Cu₇P (Fm3̄m, No. 225) | DFT-r2SCAN | reflectance (450 nm) 64 % | reflectance (550 nm) 70 % | reflectance (633 nm) 75 % | reflectance (650 nm) 77 %
Ga3Al2N4P (R3m), +2.4% uniaxial strain along [0001], other dimensions held | DFT-PBEsol | calculated band gap 0.00 eV
BaZn13 (Fm-3c) | DFT-r2SCAN | absorption of a small sphere in water (400 to 700 nm) 8.1 μm²/μm³ | absorption of a small sphere in water (700 to 1350 nm) 2.7 μm²/μm³
AlZn₂La₃ (P3̄m1, No. 164) | DFT-r2SCAN | mean Bader charge (La) 1.10 e | mean Bader charge (Zn) -1.01 e | mean Bader charge (Al) -1.28 e
Sn₃Pd₁₂Co (P4/mmm, No. 123) | DFT-r2SCAN | site moments (Co) 2.39 μB
L10 PdAu (P4/mmm), (110) surface | DFT-r2SCAN | surface energy 1.47 J/m²
PtZrHfS₆ (P3m1, No. 156) | DFT (LDA) | lowest optical phonon at the zone centre (negative if imaginary) 33.16 cm⁻¹
BaCaFeN2 (C2/m), at 300 K | DFT-r2SCAN | cubic forces at classical thermal displacements percent of harmonic 19 | four phonon percent of heat carrying phonons scattering 4 | tunnelling percent of conductivity 2